Calculated properties

Al2V6Nb3Ta (R3m)
functional: DFT-PBEsol
D(E) averaged from about 0.4 eV below to about 0.4 eV above EF: 1.064 states/eV per atom
Voigt–Reuss–Hill shear modulus: 72.93 GPa
Young's modulus (Voigt–Reuss–Hill average): 193.4 GPa
frequency of the highest optical mode at Γ in the computed cell: 460.0 cm^-1
mixing energy relative to Nb2V3Al and Ta2V3Al in the R-3m structure: 0.157 meV atom⁻¹
VRH Poisson's ratio: 0.326

Dy2CuB8O16 (P21/c), at 300 K
functional: DFT-r2SCAN
phonon frequency at which cumulative κ_lat reaches 50% of the total: 72 cm^-1
phonon frequency at which cumulative κ_lat reaches 90% of the total: 352 cm^-1

HfTi2SnC (P4/mmm)
functional: DFT-r2SCAN
unscreened Drude plasma energy: 1.75 eV
lowest-energy plasmon: 16.36 eV
αs (opaque sample): 50 %
visible light transmission (VLT) through a 10 nm film: 23 %
avg. Im ε_inter for λ from 800 to 2500 nm: 32

Ta2SeS3 (P-6m2)
functional: r2SCAN+rVV10
rigidity modulus: 30.1 GPa
tensile modulus: 75.9 GPa
ν: 0.26
ρ: 7.31 g cm⁻³
modulus of hydrostatic compression: 39.8 GPa
A^U: 6.9

TiFeNiZn (F-43m)
functional: DFT-r2SCAN
imaginary dielectric function ε2 (interband only) at 3 eV: 20
imaginary dielectric function ε2 (interband only) at 5 eV: 7.8

Bi(BF4)3 (P63/m)
functional: DFT-HSE06
computed minimum vertical gap between the valence and conduction bands: 8.16 eV
computed SOC-corrected band gap: 6.33 eV
computed SOC-corrected minimum direct gap: 6.49 eV

IrIn5 (I4/mcm), (100) surface, 7.1 Å film
functional: DFT-r2SCAN
D(E) averaged from about 0.2 eV below to about 0.2 eV above EF: 0.456 states/eV per atom

Li4TlF7 (F-43m), at 300 K
functional: DFT-r2SCAN
3rd-order/2nd-order force ratio in percent for thermal displacements with classical statistics: 29
percentage of the inverse lifetime of heat-carrying phonons due to four-phonon collisions: 15
percentage of κ_lat carried by phonon coherences: 9

TaNbMnRu (P4mm)
functional: DFT-r2SCAN
Vzz at the Ta nucleus: -1.35 ×10²¹ V/m²
quadrupole asymmetry parameter for tantalum: 0.00
magnitude of CQ(Ta): 104 MHz
max. NQR freq. (Ta): 22.2 MHz
Vzz at the Nb nucleus: 0.08 ×10²¹ V/m²
quadrupole asymmetry parameter for niobium: 0.00

Tl2Zr3HfC2 (P3m1)
functional: DFT-r2SCAN
intrinsic resistivity at 300 K: 14.1 μΩ·cm

Co4FeHf5 (P4/mmm)
functional: r2SCAN+SOC
μ₀M_spin: 0.30 T

RbIF6 (R-3)
functional: DFT-HSE06
computed bandgap: 5.20 eV

AuCu3-type uranium trialuminide
functional: revPBE
lattice parameter a: 4.295 angstrom
lab value: a = 4.265 Å (powder, 293 K, X-ray diffraction)

Hg2(H4TeO6)(H6TeO6)·2H2O (P-1), electrons as charge carriers
functional: HSE06+SOC
Seebeck coefficient at 600 K and a carrier concentration of 1e+18 cm⁻³: -662 μV/K
Seebeck coefficient at 600 K and a carrier concentration of 1e+19 cm⁻³: -464 μV/K
Seebeck coefficient at 600 K and a carrier concentration of 1e+20 cm⁻³: -268 μV/K
Seebeck coefficient at 600 K and a carrier concentration of 1e+21 cm⁻³: -84 μV/K

Pd6MnTe (P4/mmm)
functional: DFT-r2SCAN
elastic constant C11: 196 GPa
elastic constant C12: 133 GPa
elastic constant C13: 137 GPa
elastic constant C33: 181 GPa
elastic constant C44: 57.1 GPa
elastic constant C66: 59.4 GPa

Ag2Au3Zn4 (C2/m)
functional: DFT-r2SCAN
remark: metallic, and in good metals electrons carry most of the heat
B/G ratio: 5.15
longitudinal sound velocity vL: 3.50 km s⁻¹
speed of sound (transverse waves): 1.37 km s⁻¹
Debye-averaged speed of sound: 1.56 km s⁻¹
θ_Debye: 185 K
minimum lattice thermal conductivity: 0.55 W/(m·K)

ThPb3Na2Se6 (C2/m)
functional: r2SCAN+rVV10
electron occupation of the 6s subshell per lead atom: 2.0
centroid of the occupied Pb 6s PDOS (E_VBM = 0): -7.05 eV
electron occupation of the 6p subshell per lead atom: 1.5
electron occupation of the 6d subshell per thorium atom: 2.3
electron occupation of the 5f subshell per thorium atom: 0.6
centroid of the occupied Th 5f PDOS (E_VBM = 0): -1.35 eV

Mg4CaSr (F-43m)
functional: DFT-r2SCAN
wavelength of the reflectance dip: 440 nm
R at the reflectance dip: 49 %

RhIrMn3Se8 (Cm)
functional: DFT-PBEsol
remark: not the ground state
total magnetic moment per atom: 0.84 Bohr magnetons per atom

cadmoselite (cadmium(II) selenide), Ta_Cd defect
functional: DFT-HSE06
remark: further charges may be stable
(2+/3+) level relative to the valence band maximum: 0.67 eV
(2+/3+) level's depth below the conduction band minimum: 0.91 eV
(1+/2+) level relative to the valence band maximum: 1.08 eV
(1+/2+) level's depth below the conduction band minimum: 0.51 eV

HfS2Cl2 (C2/m)
functional: r2SCAN+rVV10
convex hull distance ΔE_hull: 12 meV atom⁻¹
cohesive energy per atom: 4.72 eV/atom
ρ: 4.54 g cm⁻³
ΔEf with SOC: -1.626 eV/atom

Ga2Hf (I4_1/amd)
functional: DFT-r2SCAN
D(EF) with spin-orbit interaction: 0.30 per eV per atom

NaAsTeO5 (P-1)
functional: r2SCAN shifted to the HSE06 gap
refractive index n (λ → ∞): 1.87
electronic contribution to the dielectric constant: 3.50
refractive index at a wavelength of 589 nm: 1.92
Δn(λ → ∞): 0.145
Δn at 589 nm: 0.169
Vd: 28

thallium(I) selenate (Tl2SeO4) (Pnma)
functional: DFT-r2SCAN
hole–LO-phonon Fröhlich coupling αh: 7.81
average LO phonon energy: 23 meV

AgV2P4O14 (P-1)
functional: r2SCAN+U
Curie temp.: 30 K
magnetic transition temperature (MFA): 45 K
Curie–Weiss θ: 37 K
bandwidth of the spin-wave dispersion: 33 meV
stiffness constant D in the magnon dispersion E = Dq²: 57 meV Å²
exchange stiffness constant Aex: 0.27 pJ/m

PtY4Te3 (Cmmm)
functional: r2SCAN+rVV10
Y 4d PDOS at EF (states/eV/Y atom): 0.81
Pt 5d PDOS at EF (states/eV/Pt atom): 0.088
Te 5s PDOS at EF (states/eV/Te atom): 0.004
Te 5p PDOS at EF (states/eV/Te atom): 0.089

Sr2CaS3 (P-3m1)
functional: r2SCAN+rVV10
specific heat cv at 298 K: 0.450 kJ/(kg K)

InRh4Sr2As3 (C222), Au_Rh defect (site 2 of 3), 1 out of 12
functional: SOGGA
remark: doubtful: it includes the strain energy of another functional's geometry
substitution energy E_sub: 1.18 eV

BiSc2RuO8 (Cmmm)
functional: DFT-r2SCAN
elastic constant C44: 54.4 GPa
elastic constant C55: 103 GPa
elastic constant C66: 31.2 GPa

Al3PtFe2 (P4/mmm)
functional: DFT-r2SCAN
cohesive energy per atom with spin-orbit coupling (SOC): 4.64 eV/atom

SnRh6Ba2As (R-3)
functional: DFT-r2SCAN
L* value: 79
color coordinate a*: 2
b* value: 0.00
chroma in the CIE L*a*b* colour space: 2

SnZn2F6 (P-31m), electrons as charge carriers
functional: HSE06+SOC
maximum power factor per unit relaxation time (PF/τ) for Seebeck magnitudes ≥ 100 μV/K at 600 K: 8.5 ×10¹⁰ W/(m K² s)
maximum power factor per unit relaxation time (PF/τ) for Seebeck magnitudes ≥ 100 μV/K at 900 K: 19 ×10¹⁰ W/(m K² s)